Computed values

1. Bi12O20Os [I23]: G0W0 from r2SCAN one-shot GW band gap adopted for the impact-ionization rate calculation 1.21 eV, onset of fast hole impact ionization (II) in one-shot GW 4.9 eV, hot-electron lifetime 15 eV above the conduction band edge (G0W0) 0.73 fs